Calculated properties

Formula; Symmetry; Functional; C_P (r²SCAN, T = 300 K) [J/(mol K)]
Zr6Ta2NbC2N7; P6_3mc, #186; r2SCAN, quasi-harmonic to first order, at constant pressure, with the electrons' part, if any; 355
CrNiAl2; P4/mmm; r2SCAN, quasi-harmonic to first order, at constant pressure, with the electrons' part, if any; 91.6
epsilon1-copper germanide (Cu3Ge); Pmmn, #59; r2SCAN, quasi-harmonic to first order, at constant pressure, with the electrons' part, if any; 100.4
Ba2CdTe3; Pnma, #62; r2SCAN+rVV10, quasi-harmonic to first order, at constant pressure, with the electrons' part, if any; 150.6